Sc4AlSnN2 (P-6m2, hexagonal); r2SCAN; Sc 3d partial density of states at the Fermi level per eV per Sc atom: 0.68; Al 3p partial density of states at the Fermi level per eV per Al atom: 0.31; Sn 5s partial density of states at the Fermi level per eV per Sn atom: 0.019; Sn 5p partial density of states at the Fermi level per eV per Sn atom: 0.15; N 2p partial density of states at the Fermi level per eV per N atom: 0.026
Pt2CrS6 (C2/m); r2SCAN+rVV10; Pt 5d partial density of states at the Fermi level per eV per Pt atom: 0.17; Cr 3d partial density of states at the Fermi level per eV per Cr atom: 0.47; S 3p partial density of states at the Fermi level per eV per S atom: 0.39